Calculated properties

Calculations on p-type conduction in rucklidgeite (PbBi2Te4) in No. 166 with r2SCAN with spin–orbit coupling (remark: The undoped crystal's own electrons and holes change the coefficient by 10 μV/K or more up to 10¹⁹ per cm³ at 300 K, up to 10²⁰ at 600 K and up to 10²⁰ at 900 K, and the second set's often at heavier doping and lower temperature too. Those values hang on the gap, and on giving electrons and holes the same relaxation time. r2SCAN usually makes a gap too narrow. HSE06 gives these bands a gap of 0.11 eV) yield a thermoelectric power (TEP) at 600 K with doping of 1e+18 per cubic centimetre of 60 uV/K, a thermoelectric power (TEP) at 600 K with doping of 1e+19 per cubic centimetre of 132 uV/K and a thermoelectric power (TEP) at 600 K with doping of 1e+20 per cubic centimetre of 190 uV/K.
With DFT (r2SCAN), we obtain for a (10-1)-oriented surface of AlV3O9 in No. 15 (top layer O, then O) an avg. surface energy γ_s of 0.54 J m-2, an energy of occupied surface states above the valence band maximum of 0.70 eV and a mean surface stress (f_xx + f_yy)/2 (tension positive) of 0.0 N/m.